DFT results

crystal	symmetry	functional	Δn (HSE06)	refractive index n (HSE06)
O4SeTi	#33	HSE06, on the structure from r2SCAN+rVV10, of the electrons alone, at long wavelengths	0.167	2.199